Calculated properties

| crystal | symmetry | method | result |
|---|---|---|---|
| CuIn2Al3O8 | Cm | SevenNet-l3i5 (machine-learned potential) | unit cell volume (28 atoms) 318.9 Å³ |
| CsCl-type caesium bromide | - | GGA-PBE | unit cell volume 84.73 Å³; number of formula units Z 1 |
| In5GaAs6 | Cm | DFT-LDA | unit cell volume (Z = 2) 641.6 Å³; volume per atom 26.73 Å³ |
| Ti2Co2BiSb | Pm | r²SCAN | unit cell volume (24 atoms) 415.0 Å³; volume per atom 17.29 Å³ |
| Zn2Se3O | Pn-3m | mBEEF | unit cell volume 219.5 Å³; number of formula units Z 2 |
| KB2AsO6 | R-3 | SevenNet-l3i5 (machine-learned potential) | unit cell volume (hexagonal axes) 358.3 Å³; number of atoms in the cell 30; volume per atom 11.94 Å³ |
| Cu3Au-type MnNi3 | - | MACE-MPA-0 (machine-learned potential) | unit cell volume (Z = 1) 45.77 Å³ |
| Nd3Ac5O12 | P3m1 | r²SCAN | unit cell volume (20 atoms) 345.8 Å³ |
| Sr4N2HI | R-3m | PET-OMat-S (machine-learned potential) | unit cell volume (hexagonal axes) 570.6 Å³; number of formula units Z 3; volume per atom 23.78 Å³ |
| trigonal tellurium | - | r²SCAN | unit cell volume 107.1 Å³; number of atoms in the cell 3 |
| LiInP2 | P-421m | r2SCAN+rVV10 | unit cell volume 179.8 Å³; number of atoms in the cell 8 |
| Rb2SnO2S | Cmcm | r²SCAN | unit cell volume (Z = 4) 540.7 Å³ |